Simulation summary

| Formula | Space group | Functional | Net magnetic moment [μB/formula unit] |
|---|---|---|---|
| tetragonal F1 O6 P2 Y1 | #122 | r²SCAN | 0.00 |
| tetragonal intermetallic Mg5Ag3 | #140 | r²SCAN | 0.00 |
| orthorhombic rubidium lithium vanadium sulfide Rb2LiVS4 | #70 | r2SCAN+rVV10 | 0.00 |
| hexagonal intermetallic NiCu | #187 | GGA-PBEsol | 0.17 |